Simulation summary

formula	space group	functional	result
BaWF6	P312	PET-MAD-S 1.6 (machine-learned potential)	unit cell volume (8 atoms) 152.9 Å³
Pt$_3$Hg$_2$O$_8$	No. 166	r2SCAN	conventional cell volume (hexagonal axes, Z = 3) 522.6 Å³
Al$_6$P$_2$AsSb$_3$	No. 156	r2SCAN	unit cell volume (Z = 1) 302.4 Å³
ordered HfGe$_{0.5}$Si$_{0.5}$O$_4$	No. 82	PBEsol	volume of the unit cell (24 atoms) 237.7 Å³
c-BAs	-	PBEsol	unit cell volume (8 atoms) 109.1 Å³
Li2PbMgO4	I-4m2	r2SCAN	unit cell volume 166.6 Å³; number of atoms in the cell 16
NbTi$_2$ZrB$_8$	No. 65	PET-OMat-S (machine-learned potential)	unit cell volume 221.0 Å³; number of formula units Z 2
Ba2Ag6SnPb	Amm2	optPBE-vdW	unit cell volume (Z = 2) 547.6 Å³; volume per atom 27.38 Å³
ZnIrTaZr	No. 99	PBEsol	cell volume 67.69 Å³; number of atoms in the cell 4
Ca$_2$PI	No. 166	r2SCAN	cell volume V (hexagonal axes, Z = 3) 357.0 Å³
Cu2Ti	Cmcm	r2SCAN	cell volume V (Z = 4) 156.7 Å³
Al$_2$Sr$_3$O$_6$	No. 167	PBEsol	unit cell volume (hexagonal axes) 990.9 Å³; number of atoms in the cell 66
RbTmBr4	C2/c	r²SCAN+rVV10	unit-cell volume (24 atoms) 866.4 Å³
InZn$_2$La$_4$	No. 166	PBEsol	unit cell volume (hexagonal axes, Z = 3) 592.6 Å³; volume per atom 28.22 Å³
Mn3OF8	Cc	r²SCAN+U	unit cell volume 567.4 Å³; number of atoms in the cell 48
Bi$_3$Rh$_2$	No. 194	r2SCAN	unit cell volume 233.9 Å³; number of formula units Z 2; volume per atom 23.39 Å³
GaAl3PNAs2	Cm	SCAN+rVV10	volume of the unit cell (Z = 2) 294.2 Å³
Sn$_4$Ni	No. 152	PET-OMat-S (machine-learned potential)	unit cell volume (15 atoms) 353.2 Å³
WTaAs$_2$	No. 38	PET-OMAD-S (machine-learned potential)	unit cell volume (Z = 6) 388.4 Å³
Mn$_4$NdLaGeSi$_3$	No. 38	r2SCAN	unit cell volume 368.6 Å³; number of atoms in the cell 20
ZrHfSi$_4$C$_6$	No. 8	PBEsol	volume of the conventional unit cell 289.0 Å³; number of formula units Z 2
Al$_2$GaTa	No. 139	LDA	unit-cell volume 120.6 Å³; number of atoms in the cell 8
BaCaGeS4	P2_1/m	r²SCAN+rVV10	cell volume 351.8 Å³; number of formula units Z 2; volume per atom 25.13 Å³
SmF$_3$	No. 62	r2SCAN	unit cell volume 205.1 Å³; number of formula units Z 4
ZnAs$_2$	No. 164	r2SCAN	conventional cell volume 56.55 Å³; number of atoms in the cell 3; volume per atom 18.85 Å³
rock-salt GaN	Fm-3m	MACE-MPA-0 (machine-learned potential)	volume of the unit cell (Z = 4) 77.55 Å³
ordered InP$_{0.5}$As$_{0.5}$	No. 6	GFN1-xTB (tight binding)	conventional cell volume 327.0 Å³; number of atoms in the cell 12
MgIr4Zn2Ga	P4/mmm	r2SCAN	cell volume 110.7 Å³; number of formula units Z 1
Sc$_4$Y$_3$N$_7$	No. 12	r2SCAN	unit cell volume 359.8 Å³; number of atoms in the cell 28
Sc$_2$O$_2$S	No. 139	PBE	cell volume V 142.2 Å³; number of atoms in the cell 10; volume per atom 14.22 Å³
Ta$_3$Ge$_4$Si$_2$	No. 21	PBEsol	unit-cell volume 275.8 Å³; number of formula units Z 2; volume per atom 15.32 Å³
TaKSe$_3$	No. 221	r²SCAN+rVV10	conventional cell volume 130.1 Å³; number of formula units Z 1